[r²SCAN+rVV10] AlHg2KS4 (I222): average electron effective mass = 0.29 m_e